Calculated properties

With DFT-r2SCAN, we obtain for Na3CoF6 in P21/c a volume of the unit cell (20 atoms) of 232.4 Å³. With DFT-r2SCAN, we obtain for euclase (AlBeHO$_{5}$Si) a volume of the unit cell of 312.1 Å³, a number of atoms in the cell of 36 and a volume per atom of 8.670 Å³. With DFT-PBE, we obtain for Ca$_{2}$N$_{3}$Re in Cmc2$_{1}$ a volume of the unit cell of 384.5 Å³, a number of atoms in the cell of 24 and a volume per atom of 16.02 Å³. Calculations on Al$_{3}$NiRh$_{2}$ in P4/mmm with DFT-r2SCAN yield a volume of the unit cell (Z = 1) of 76.48 Å³.